Simulation summary

| Crystal | Functional | Calculated lower sheet's gap [eV] | Calculated upper sheet's gap [eV] |
|---|---|---|---|
| bilayer with WTe2 on top of MoxW1−xSe2 (x = 0.25) | HSE06 with r2SCAN's spin-orbit shift | 1.741 | 1.139 |
| bilayer with PtTeSe on top of WTe2 | HSE06 with r2SCAN's spin-orbit shift | 1.14 | 1.13 |
| bilayer with BiTeBr on top of In2Se3-oct | HSE06 with r2SCAN's spin-orbit shift | 1.50 | 1.41 |
| bilayer with WSSe on top of ZrS2 | HSE06 with r2SCAN's spin-orbit shift | 1.981 | 1.904 |